First-principles data

Calculations on wurtzite magnesium oxide with r²SCAN yield a magnesium electric field gradient (V_zz) of 0.68 ×10²¹ V/m², a (V_xx − V_yy)/V_zz at the Mg site of 0.00, a magnitude of e²qQ/h at the Mg site of 3.28 MHz, a maximum magnesium nuclear quadrupole resonance (NQR) frequency of 0.985 MHz, an oxygen electric field gradient (V_zz) of -0.196 ×10²¹ V/m² and a (V_xx − V_yy)/V_zz at the O site of 0.00. With r²SCAN, we obtain for Cr3Si-type Nb3Rh a G-modulus of 94.4 GPa, an elastic modulus of 247 GPa, a Poisson ratio (ν) of 0.31, a crystal density of 9.29 g/cm3, a bulk modulus under hydrostatic loading of 213 GPa and an A^U of 0.62. With r²SCAN+rVV10, we obtain for Sr2P3 in P2_1/c a m_e* (4° from [10−1]) of 0.73 m_e, an effective mass of electrons at an angle of 28° to the normal of the (100) plane of 0.88 m_e and an electron effective mass m_e* along the b direction of 1.4 m_e. Calculations on In4GaP4Bi in Imm2 with r²SCAN yield a mean atomic volume of 26.8 Å³ per atom. With r²SCAN+rVV10, we obtain for PbYCuTe3 in Cmcm an energy offset between the first and second valence bands of 0.07 eV. With r²SCAN, we obtain for the (110) surface of NaAlO2 in Pna21 (ending in NaO over Na, from the bulk band edges) an E_vac − E_CBM of 1.22 eV. Calculations on Pt2ZnGa in P4/mmm with r²SCAN yield a C11 of 277 GPa, a C12 of 178 GPa, a C13 of 157 GPa, a C33 of 267 GPa, a C44 of 58.8 GPa and a C66 of 127 GPa. With HSE, we obtain for Tl2Ge7S8 in P2_1/c a calculated lowest direct bandgap of 1.55 eV. With r²SCAN+rVV10, we obtain for Li4Ba2InBi3 in P-4m2 a heat of formation of -0.76 eV per atom. Calculations on cubic perovskite BaPaO3 with r²SCAN yield an avg. Bader charge (Ba) of 1.57 e, an avg. Bader charge (Pa) of 2.59 e and an avg. Bader charge (O) of -1.39 e. With r²SCAN, we obtain for ScHf4Ag2B8 in P3m1 a heat of formation of -0.84 eV per atom. With r²SCAN, we obtain for Sr2Au3Sn in Imm2 a mean atomic volume of 27.8 Å³ per atom.